[r2SCAN+U] TlCrF₄ (C2/c, monoclinic): bulk modulus K = 45 GPa
[hybrid DFT (HSE06)] ScTaCr₄ (F-43m, cubic): bulk modulus K = 223 GPa
[DFT (r2SCAN)] BaPt₃O₆ (Cmmm, orthorhombic): bulk modulus K = 189 GPa
[DFT (r2SCAN)] ordered In₀.₅Ga₀.₅N (I-42d, tetragonal): bulk modulus K = 166 GPa
[r2SCAN+U] CaV2O4 (Fddd): bulk modulus K = 114 GPa
[DFT (r2SCAN)] FeCo₂Ge₃ (Cmmm, orthorhombic): bulk modulus K = 141 GPa
[r2SCAN+rVV10] NiMnTeS (R3m, rhombohedral): bulk modulus K = 37 GPa
[DFT (r2SCAN)] Hf3NbIn2 (Cmmm): bulk modulus K = 119 GPa
[DFT (r2SCAN)] Mg₃MnCo₈ (R3m, rhombohedral): bulk modulus K = 135 GPa
[r2SCAN+U] CrVMo₂O₆ (R3, rhombohedral): bulk modulus K = 209 GPa
[DFT (r2SCAN)] Cm₆NiSbAs (P-6, hexagonal): bulk modulus K = 62 GPa
[r2SCAN+U] SrNiCo2F8 (P2/m): bulk modulus K = 64 GPa
[DFT-PBEsol] ordered Ba₀.₅Sr₀.₅CdSi₀.₇₅Ge₀.₂₅ (I4mm, tetragonal): bulk modulus K = 43 GPa
[DFT (r2SCAN)] K4Al3Si3O12Cl (P-43n): bulk modulus K = 80 GPa
[r2SCAN+U+rVV10] LiCu₂AsO₄ (I-42m, tetragonal): bulk modulus K = 96 GPa
[DFT (r2SCAN)] Re₃Pt₉B₄ (P-62m, hexagonal): bulk modulus K = 265 GPa